Computed values

| formula | space group | case | theory | remark | result |
|---|---|---|---|---|---|
| VNaK2Cl6 | Fm-3m, #225 | - | r2SCAN+U+rVV10 | - | valence-band separation Ev1 − Ev2 within the VBM spin channel 0.01 eV |
| Ti2SbTe2 | R-3m, #166 | - | r2SCAN+rVV10 | - | plasma frequency ωp 2.37 eV; rms Fermi velocity ⟨v_F²⟩^(1/2) 2.96 ×10⁵ m/s; ρ0λ product 27.8 ×10⁻¹⁶ Ω m²; ωp,min 1.06 eV; maximum Drude plasma frequency 2.81 eV; ρ × λ (best axis) 19.8 ×10⁻¹⁶ Ω m² |
| wurtzite-derived ZnSiN2 | - | - | DFT (r2SCAN) | - | Vzz(Zn) 1.77 ×10²¹ V/m²; EFG asymmetry parameter η at the Zn site 0.85; unsigned quadrupole coupling constant (QCC) of Zn 5.21 MHz; max. NQR freq. (Zn) 1.41 MHz; Vzz(Si) 0.51 ×10²¹ V/m²; EFG asymmetry parameter η at the Si site 0.67 |
| UO2Cl2 | Pnma | interstitial H, in equilibrium with the phases into which the crystal would decompose | r2SCAN with HSE06 band edges | - | defect formation energy with EF halfway between the VBM and CBM 0.17 eV |
| K3Pm2TbSe6 | C2/m | - | hybrid DFT (HSE06) | 4f levels left out | computed direct gap Eg^dir 3.12 eV |
| VWC2 | R-3m, #166 | - | DFT-PBEsol | - | in-plane ρλ product 5.674 10⁻¹⁶ Ω m²; ρλ figure of merit for c-axis transport 5.998 10⁻¹⁶ Ω m² |
| Mo3AlB4 | Pmmm | - | DFT (r2SCAN) | - | elastic stiffness C11 540 GPa; elastic stiffness C12 185 GPa; elastic stiffness C13 151 GPa; elastic stiffness C22 495 GPa; elastic stiffness C23 161 GPa; elastic stiffness C33 444 GPa |
| K2AlF5 | P4/mmm | - | GW (G0W0@r2SCAN) | - | computed direct gap Eg^dir 11.60 eV; quasiparticle weight at the valence band maximum 0.83; QP renormalization factor Z_CBM 0.92 |
| AgYSeS | Cmm2, #35 | - | DFT (r2SCAN) | - | u_rms(Se) along a at 298 K 0.118 angstrom; rms displacement u_rms of Se along [010] at T = 298 K 0.084 angstrom; √⟨u_c²⟩ of Se at 298 K 0.098 angstrom; u_rms(S) along a at 298 K 0.085 angstrom; rms displacement u_rms of S along [010] at T = 298 K 0.114 angstrom; √⟨u_c²⟩ of S at 298 K 0.100 angstrom |
| Sc3Se | Cmcm | - | DFT (r2SCAN) | - | logarithmic volume derivative of the magnetic moment 0.87; hydrostatic bulk modulus 72.1 GPa |
| RuAl(110) [Pm-3m] deposited on CrSBr(001) [Pmmn] | - | - | r2SCAN+rVV10 with HSE06 band edges | this method failed a lab check: a barrier's change between two metals on one substrate | φBn 0.36 eV; φBp 1.37 eV |
| LaZn3As3 | Pnma | As on Zn's site, site 4c at 0.05 0.25 0.77, in the growth that favours it most | r2SCAN with HSE06 band edges | further charges may be stable | formation energy in the +1 charge state with the Fermi level at the valence band maximum 1.29 eV; formation energy in the 0 charge state with the Fermi level at the valence band maximum 1.73 eV |
| Ag2Mg2Fe(PO4)3 | C2/c | - | r2SCAN+U | - | computed direct gap Eg^dir 1.09 eV |
| Sn2Pd4Mg3 | P-3m1, #164 | - | DFT (r2SCAN) | - | resistivity × MFP, worst axis 18.9 ×10⁻¹⁶ Ω m² |
| PdPtB | Pmn21 | - | DFT (r2SCAN) | - | minimum Pt–B interatomic distance 2.09 angstrom; minimum Pd–B interatomic distance 2.18 angstrom |
| Zn2HoCeAs2O2 | P4mm, #99 | - | DFT (r2SCAN) | 4f levels left out | total magnetic moment without the Ho 4f contribution 1 μB per formula unit; magnetization μ0M (Ho-4f moments not included) 0.082 T |
| InLiCs2Cl6 | P-3m1, #164 | - | vdW-DF-cx | - | wavenumber of the lowest-lying optical phonon at the Brillouin zone centre (negative if imaginary) 42.23 cm-1 |
| Ga3InO6 | R-3, #148 | - | DFT-PBEsol | - | formation enthalpy -1.77 eV/atom |
| Fe2NiAu | P4/mmm | - | DFT (r2SCAN) | - | magnitude of the Fe spin magnetic moment with spin-orbit coupling 3.09 μB; magnitude of the Ni spin magnetic moment with spin-orbit coupling 0.83 μB; net spin magnetisation including spin-orbit coupling 6.80 μB per formula unit |
| SnV3 | Pm-3n, #223 | - | DFT (r2SCAN) | - | ratio of absorption cross-section to particle volume for a small sphere suspended in water at wavelengths of 400 to 700 nm 11 μm²/μm³; ratio of absorption cross-section to particle volume for a small sphere suspended in water at wavelengths of 700 to 1350 nm 3.9 μm²/μm³ |
| WVHf | Imma, #74 | - | DFT (r2SCAN) | - | rigidity modulus 55 GPa; Young's modulus 150 GPa |
| Al4Ir2NiLa | R-3m, #166 | - | DFT (r2SCAN) | - | Bader partial charge averaged over La sites 1.35 e; Bader partial charge averaged over Ni sites -0.85 e; Bader partial charge averaged over Ir sites -3.62 e; Bader partial charge averaged over Al sites 1.69 e |
| ZrHfO4 | Pc, #7 | complex of a Si atom occupying a Hf lattice site and an O monovacancy, alloy with ordered site occupancy | hybrid DFT (HSE06) | - | binding energy of the complex (Si_Hf⁰ + V_O²⁺ -> (Si_Hf–V_O)²⁺, > 0 is attractive) 1.37 eV; binding energy of the complex (Si_Hf⁰ + V_O⁰ -> (Si_Hf–V_O)⁰, > 0 is attractive) 0.70 eV; binding energy of the complex (Si_Hf⁻ + V_O⁰ -> (Si_Hf–V_O)⁻, > 0 is attractive) 0.86 eV |
| OsAs2(010) [Pnnm]/GeO2(101) [P42/mnm] interface | - | - | r2SCAN+rVV10 | - | d_min (film–substrate) 1.81 angstrom |